crystal	symmetry	method	colour CIELAB (L*)	colour CIELAB (a*)	colour CIELAB (b*)	colour CIELAB (C*)
Ru₃Ba₂B₅	C2	r2SCAN meta-GGA	72	-1	1	2
Ru₅NbY₂B₂	P4/mbm	r2SCAN meta-GGA	77	-2	-3	4
GaHf₄C₂Se	P6̄m2	r2SCAN meta-GGA	74	1	6	6
AuPt₂Pd	R3̄m	r2SCAN meta-GGA	87	1	3	3
InPd₇P₂	I4/mmm	r2SCAN meta-GGA	81	1	9	9
Zr₃Mg₃Sc	P6₃/m	r2SCAN meta-GGA	81	1	-1	2
Ga₃RuBa	Pm3̄m	r2SCAN meta-GGA	72	0.00	-1	1
GaRuSr₂N	P4/mmm	r2SCAN meta-GGA	86	-3	3	4
AlIr₃Y₂Si₄	P4̄m2	r2SCAN meta-GGA	74	8	7	10
ZnNiSi	Pnma	r2SCAN meta-GGA	77	0.00	4	4
CaSrSi	P6̄2m	r2SCAN meta-GGA	76	-2	3	4
ScNi8	I4/mmm	r2SCAN meta-GGA	82	-1	3	3
SnPdAu₂	F4̄3m	r2SCAN meta-GGA	77	-3	-1	3
LaNi4Si4	I4/m	r2SCAN meta-GGA	77	3	2	3
Ba2IrAuC	P4/mmm	r2SCAN meta-GGA	72	-3	13	14
Pd₃Ni₄Co	I4/mmm	r2SCAN meta-GGA	87	0.00	3	3
IrNi₄Ta	F4̄3m	r2SCAN meta-GGA	81	1	2	3
LaNiAgP2	P4/nmm	r2SCAN meta-GGA	72	-3	-1	3
PtZr₃	Cmcm	r2SCAN meta-GGA	82	0.00	2	2
CrHfSi	P6̄2m	r2SCAN meta-GGA	77	1	4	4
AuBa₂Se	Cmcm	r²SCAN+rVV10	49	0.00	-11	11
Zn₃RhBa	Pm3̄m	r2SCAN meta-GGA	65	-3	-5	6
Ga₄NbTi₅	P4/mmm	r2SCAN meta-GGA	79	1	3	3
InIrSr₂	Amm2	r2SCAN meta-GGA	76	-2	0.00	2